Calculated properties

- RhCo (space group Cmmm): DFT-LDA volume of the unit cell 48.65 Å³, number of atoms in the cell 4
- TaNi2Al5 intermetallic (space group I4/mmm): r2SCAN meta-GGA volume of the unit cell (16 atoms) 219.7 Å³
- cadmium indium scandium oxide Cd3InScO6 (space group R3m): DFT (PBEsol) volume of the unit cell (hexagonal axes, Z = 3) 484.4 Å³, volume per atom 14.68 Å³
- CdAlSiAs3 (space group C2221): HSE06 hybrid DFT volume of the unit cell (Z = 4) 565.2 Å³
- ordered Ge0.5Sn0.5O2 (space group Cmmm): DFT-LDA volume of the unit cell 129.2 Å³, number of atoms in the cell 12, volume per atom 10.77 Å³
- platinum germanide Pt11Ge6 (space group Imm2): r2SCAN meta-GGA volume of the unit cell 548.8 Å³, number of atoms in the cell 34
- PtOF2 (space group P21/m): r2SCAN+D4 volume of the unit cell (8 atoms) 100.8 Å³, volume per atom 12.60 Å³
- calcium magnesium arsenide CaMg5As4 (space group P-3m1): PET-MAD-S 1.6 (machine-learned potential) volume of the unit cell 222.2 Å³, number of formula units Z 1
- spinel CuCr2S4: DFT (PBE) volume of the unit cell (Z = 8) 954.6 Å³
- Ir2NiGa (space group P4/mmm): optB86b-vdW volume of the unit cell (4 atoms) 52.80 Å³
- NiGe2O5 (space group P-1): r2SCAN+U volume of the unit cell 336.6 Å³, number of formula units Z 4
- RuNi3GeSi3 (space group R3): DFT (PBEsol) volume of the unit cell (hexagonal axes) 283.8 Å³, number of atoms in the cell 24
- A15 W3Si (space group Pm-3n): vdW-DF3-opt1 volume of the unit cell (Z = 2) 118.7 Å³
- GePbCSn (space group Pmm2): MACE-MPA-0 (machine-learned potential) (remark: doubtful: it relaxed to a cell whose proportions differ from the given one's by over 8%) volume of the unit cell (Z = 1) 94.23 Å³
- Mn3InAl5 intermetallic (space group P4/nmm): r2SCAN meta-GGA volume of the unit cell 557.3 Å³, number of formula units Z 4
- YGeTe (space group P4/nmm): DFT-LDA volume of the unit cell 142.2 Å³, number of atoms in the cell 6